Within DFT-HSE06, Sc7Cl10 (C2/m) is found to have a calculated band gap of 0.5 eV. Within HSE06+D3(BJ), Nb4Si3GeSe4 (I-42m) is found to have a calculated band gap of 0.0 eV. CrCoLi2O4 (P2/m) was studied in DFT-HSE06, where its calculated band gap equals 3.7 eV. RhKS2 (R3m) was studied in HSEsol+SOC, where its calculated band gap equals 2.2 eV.